Calculated properties

Crystal  Space group  Theory  Result
NaBaLaBr6  P3  hybrid DFT (HSE06)  unit cell volume (Z = 1) 278.6 Å³
ZrTaNi2Si2  P-62m  DFT (r2SCAN)  unit cell volume (Z = 3) 253.3 Å³; volume per atom 14.07 Å³
triclinic CrVBO7  P1, #1  r2SCAN+U  unit cell volume 145.9 Å³; number of formula units Z 1
GdDyO2(OH)2  Pm  DFT (r2SCAN)  unit cell volume 90.24 Å³; number of formula units Z 1
trigonal Zn2Mn2Nb2O9  P-3c1, #165  r2SCAN+U  unit cell volume 341.4 Å³; number of formula units Z 2
orthorhombic Rh2BiAs  Pmn2_1, #31  DFT (PBEsol)  unit cell volume 141.0 Å³; number of formula units Z 2; volume per atom 17.62 Å³
hexagonal Pd6Si2P  P-62m, #189  DFT (r2SCAN)  unit cell volume 127.1 Å³; number of atoms in the cell 9; volume per atom 14.12 Å³
Y3Ga5O12  Ia-3d  PBE0  unit cell volume 1850 Å³; number of atoms in the cell 160; volume per atom 11.56 Å³
hexagonal LaGa2  P6/mmm, #191  MACE-MPA-0 (machine-learned potential)  unit cell volume (3 atoms) 72.54 Å³
monoclinic La2MnCrO6  P2_1/c, #14  DFT (PBE)  unit cell volume 241.8 Å³; number of formula units Z 2; volume per atom 12.09 Å³
hexagonal Ba3Mn2TiO9  P6_3/mmc, #194  r2SCAN+U  unit cell volume 380.7 Å³; number of formula units Z 2
tetragonal Li2MgZnBi2  P-4m2, #115  DFT (PBEsol)  unit cell volume 145.7 Å³; number of formula units Z 1; volume per atom 24.29 Å³
tetragonal Mg12In3Al  P4/mmm, #123  DFT (r2SCAN)  unit cell volume (16 atoms) 349.4 Å³; volume per atom 21.84 Å³
orthorhombic Ge2Sn5C  Pmm2, #25  hybrid DFT (HSE06)  unit cell volume 211.7 Å³; number of formula units Z 1
monoclinic Y3BiS6  P2_1/m, #11  r2SCAN+D4  unit cell volume 538.2 Å³; number of formula units Z 2
BaSrPtSi  R3m  SCAN  unit cell volume (hexagonal axes, Z = 3) 408.8 Å³
cubic ZrRuNiGa  F-43m, #216  optB88-vdW  unit cell volume (Z = 4) 241.0 Å³; volume per atom 15.06 Å³
Ag6AsPSe8  Pm  PET-MAD-S 1.6 (machine-learned potential)  unit cell volume (Z = 1) 395.8 Å³; volume per atom 24.74 Å³
KCoO2  R-3m  r2SCAN+rVV10  unit cell volume (hexagonal axes) 130.3 Å³; number of atoms in the cell 12
rhombohedral TbTiVN4  R3m, #160  DFT (r2SCAN)  unit cell volume (hexagonal axes, 21 atoms) 262.5 Å³
Ag3BiSe4  P-43m  SevenNet-l3i5 (machine-learned potential)  unit cell volume 235.1 Å³; number of formula units Z 1
monoclinic Mg4CdHgBe2Se8  Pm, #6  DFT (PBEsol)  unit cell volume 389.2 Å³; number of atoms in the cell 16
orthorhombic Ba2BiTaO6  Pmm2, #25  DFT (PBEsol)  unit cell volume 173.7 Å³; number of formula units Z 1
rhombohedral SrPd7BrF15  R3, #146  r2SCAN0  unit cell volume (hexagonal axes, 72 atoms) 982.1 Å³; volume per atom 13.64 Å³
CuO  Fm-3m  vdW-DF3-opt1  unit cell volume (8 atoms) 73.46 Å³
monoclinic La2SiO5  P2_1/c, #14  hybrid DFT (HSE06)  unit cell volume 470.4 Å³; number of formula units Z 4
zinc-blende CdS  F-43m  DFT (PBE)  unit cell volume 207.3 Å³; number of formula units Z 4
triclinic B2TeO6  P-1, #2  r2SCAN+rVV10  unit cell volume (9 atoms) 94.95 Å³
tetragonal YOF  -  PET-OMat-S (machine-learned potential)  unit cell volume (Z = 2) 81.84 Å³; volume per atom 13.64 Å³
Tb2ErIn3Te6  C2/m  r2SCAN+rVV10  unit cell volume (Z = 2) 793.4 Å³
monoclinic K2CoF5  C2/m, #12  PBE+U  unit cell volume 500.2 Å³; number of atoms in the cell 32
rhombohedral InSnI3  R3c, #161  r2SCAN+rVV10  unit cell volume (hexagonal axes) 1311 Å³; number of formula units Z 6